First-principles data

crystal; symmetry; case; functional; result; experimental value
tetragonal EuV2As2; I4/mmm; -; PBE; "mass density 7.09 g/cm3; energy relative to competing phases 50 meV per atom; cohesive energy 4.46 eV per atom; density of states at the Fermi energy 0.87 per eV per atom"; -
trigonal BaAg2S2; P-3m1; -; r2SCAN; "mass density 5.74 g/cm3; energy relative to competing phases 20 meV per atom; cohesive energy 3.78 eV per atom"; -
rhombohedral CuPtTe3; R3m; -; optB86b-vdW; "mass density 8.50 g/cm3; energy relative to competing phases 32 meV per atom; density of states at the Fermi energy 0.38 per eV per atom"; -
isokite (CaMg(PO4)F); -; -; r2SCAN; "mass density 3.27 g/cm3; energy relative to competing phases -17 meV per atom; cohesive energy 5.65 eV per atom"; density 3.27 g/cm³ (isokite)
orthorhombic LiGa(CN2)2; C222; -; rev-vdW-DF2; "mass density 2.52 g/cm3; energy relative to competing phases 89 meV per atom"; -
monoclinic SCl4; C2/m; -; r2SCAN+D4; "mass density 2.01 g/cm3; energy relative to competing phases 51 meV per atom"; -
orthorhombic Tl2Ag3InTe4; Pmn21; -; PBEsol; mass density 7.85 g/cm3; -
Ti2CSe; P63/mmc; -; PBE; "mass density 5.75 g/cm3; energy relative to competing phases -82 meV per atom; cohesive energy 6.34 eV per atom; density of states at the Fermi energy 0.28 per eV per atom"; -
orthorhombic Na5Tl2Cl7; Cmmm; -; r2SCAN; "mass density 3.63 g/cm3; energy relative to competing phases 31 meV per atom; cohesive energy 3.13 eV per atom"; -
monoclinic KTcO(PO4); C2/c; -; r2SCAN; "mass density 4.11 g/cm3; cohesive energy 5.21 eV per atom"; -
Na2PdF4; P21/c; -; r2SCAN; "mass density 4.04 g/cm3; energy relative to competing phases -34 meV per atom; cohesive energy 3.73 eV per atom"; -
tetragonal Ba3CaLa8Se16; P-4; -; r2SCAN+rVV10; "mass density 6.03 g/cm3; energy relative to competing phases 6 meV per atom; cohesive energy 5.44 eV per atom"; -
CsZnScSe3; Cmcm; -; r2SCAN; "mass density 4.70 g/cm3; energy relative to competing phases -22 meV per atom; cohesive energy 3.85 eV per atom"; -
LiRh; P-6m2; -; r2SCAN+rVV10; "mass density 7.02 g/cm3; cohesive energy 3.85 eV per atom; density of states at the Fermi energy 0.531 per eV per atom"; -
cubic ScRh2In; Fm-3m; -; r2SCAN; "mass density 9.30 g/cm3; cohesive energy 5.25 eV per atom; density of states at the Fermi energy 0.16 per eV per atom"; -
monoclinic AgAsP2S6; Pc; -; r2SCAN; "mass density 3.05 g/cm3; energy relative to competing phases 54 meV per atom; cohesive energy 3.22 eV per atom"; -
rhombohedral RbMnCl2F; R3m; -; r2SCAN+rVV10; "mass density 3.20 g/cm3; energy relative to competing phases 70 meV per atom; cohesive energy 3.83 eV per atom"; -
Li5Fe3Ga2O10; Pm; -; r2SCAN+U; "mass density 3.85 g/cm3; energy relative to competing phases 21 meV per atom"; -
YPtP; P63/mmc; -; PBE; "mass density 9.07 g/cm3; energy relative to competing phases 10 meV per atom; cohesive energy 5.77 eV per atom; density of states at the Fermi energy 0.46 per eV per atom"; -
cubic Lu3InO; Pm-3m; -; PBE; "mass density 10.66 g/cm3; cohesive energy 4.88 eV per atom; density of states at the Fermi energy 0.69 per eV per atom"; -
MnCuGe; F-43m; -; r2SCAN; "mass density 6.74 g/cm3; cohesive energy 3.75 eV per atom; density of states at the Fermi energy 0.22 per eV per atom"; -
tetragonal Sc2Zr11Al3; I4/mmm; -; r2SCAN; "mass density 5.62 g/cm3; energy relative to competing phases 27 meV per atom; cohesive energy 5.30 eV per atom; density of states at the Fermi energy 1.06 per eV per atom"; -
orthorhombic SrMg3Pt3Sn2; Cmcm; -; PBE; "mass density 7.92 g/cm3; energy relative to competing phases 108 meV per atom; cohesive energy 3.85 eV per atom; density of states at the Fermi energy 0.43 per eV per atom"; -
Li5SrSi2; R-3m; -; r2SCAN; "mass density 2.04 g/cm3; cohesive energy 2.63 eV per atom; density of states at the Fermi energy 0.338 per eV per atom"; -
monoclinic Li2MnSnS4; Pc; -; r2SCAN; "mass density 2.96 g/cm3; energy relative to competing phases -15 meV per atom; cohesive energy 3.77 eV per atom"; density 2.981 g/cm³ (β, monoclinic, calculated from X-ray cell)
Al(OH)F2; I41/amd; -; r2SCAN+rVV10; "mass density 2.33 g/cm3; energy relative to competing phases 26 meV per atom; cohesive energy 5.10 eV per atom"; -
CsLuHfO4; P21/m; -; r2SCAN; "mass density 6.89 g/cm3; energy relative to competing phases 33 meV per atom; cohesive energy 6.57 eV per atom"; -
KTiVO5; P21/c; -; r2SCAN+rVV10; "mass density 3.39 g/cm3; energy relative to competing phases 41 meV per atom; cohesive energy 5.96 eV per atom"; -
zinc-blende AlAs; F-43m; -1% uniaxial strain along [001]; PBEsol; "mass density 3.707 g/cm3; average nearest-neighbor distance 2.457 Å; shortest Al–neighbor distance in the first coordination shell 2.457 Å; longest Al bond length in the first coordination shell 2.457 Å; average transverse strain 0.340 %"; unstrained AlAs (cubic, F-43m): density 3.76 g/cm³ (300 K)
wurtzite ZnS; P63mc; -; r2SCAN; "mass density 4.13 g/cm3; energy relative to competing phases -597 meV per atom; cohesive energy 3.19 eV per atom"; "density 4.09 g/cm³ (wurtzite 2H, X-ray density); ZnS (sphalerite, F-43m): cohesive energy 3.17 eV per atom"
tetragonal Cs3Ga8Bi; I-4m2; -; r2SCAN; "mass density 5.47 g/cm3; energy relative to competing phases 100 meV per atom; cohesive energy 2.41 eV per atom; density of states at the Fermi energy 0.24 per eV per atom"; -
monoclinic TaMo7N12; Cm; -; r2SCAN; "mass density 8.37 g/cm3; energy relative to competing phases 68 meV per atom; cohesive energy 5.80 eV per atom; density of states at the Fermi energy 0.12 per eV per atom"; -